Calculated properties

With PBE, we obtain for Zr10Al3Sn3 [P-62m] a density of states N(E) averaged over approximately EF ± 0.4 eV of 0.715 states/eV per atom.

Calculations on beryllium telluride [F-43m] ((001) in-plane biaxial strain of +1.6%, no out-of-plane cell relaxation) with HSEsol yield a theoretical direct band gap of 4.339 eV. In the lab, unstrained BeTe (zinc blende, F-43m) shows a smallest direct gap of 4.1 eV (300 K, optical reflection).

With PBE, we obtain for Pb2InBr5 [I4/mcm] a crystal density of 5.80 g/cm³, a ΔE vs. competing phases of 22 meV per atom and a cohesive energy (E_coh) of 2.74 eV per atom.

Calculations on TlScSe2 [R-3m] (temperature: 600, bands: hse06, carriers: electrons, doping: 19) with AMSET without the carriers' screening of phonons (r2SCAN's bands fitted to HSE06's, with spin-orbit coupling) yield an AMSET-calculated electron mobility μe at 600 K of 7 cm²/(V s), a μe (AMSET, 600 K, second-best axis) of 7 cm²/(V s), a Fröhlich scattering fraction for electrons in the impurity-free crystal at 600 K of 94 %, a 1/τ_POP (electrons, pure crystal, 600 K) of 269.2 per ps, an electron mobility at n = 10¹⁹ cm⁻³ and 600 K (AMSET) of 7 cm²/(V s) and an electrical conductivity at an electron concentration of 10¹⁹ cm⁻³ and 600 K (AMSET) of 11 S/cm.

Calculations on BiI2Cl [Immm] with r2SCAN with spin-orbit coupling yield a r2SCAN spin splitting at the valence band maximum of 0.000 meV, a Rashba parameter at the VBM (r2SCAN) of 0.00 eV Å, a CB-edge spin splitting Δc from r2SCAN of 0.000 meV, a r2SCAN Rashba coefficient αR at the CBM of 0.00 eV Å and a r2SCAN VBM valley splitting of 0.000 meV.

Calculations on NbTi3N4 [Cmmm] with MACE-MPA-0 (machine-learned potential) (remark: without LO-TO splitting) yield a highest Γ-point phonon frequency of 585 1/cm.

With r²SCAN, we obtain for Hf2Pd2In [P4/mbm] a bulk modulus of 147 GPa.

With r²SCAN, we obtain for PaGeTe [P4/nmm] a crystal density of 9.34 g/cm³, a ΔE vs. competing phases of 71 meV per atom, a cohesive energy (E_coh) of 4.95 eV per atom and a DOS(EF) of 0.85 per eV per atom.